compound & space group & system & method & result \\
\hline
ordered Sn0.5Si3.5C & Cm & (001) plane strained biaxially by +0.8% & r2SCAN & density of states within about 0.2 eV of the Fermi level 0.027 states/eV per atom; energy relative to the unstrained cell 1.568 meV/atom; mean in-plane stress, positive in tension 1.873 GPa \\
C3H6ClNO & P21/c & - & HSE06 & calculated least direct gap 6.54 eV; calculated band gap with spin-orbit coupling 6.49 eV \\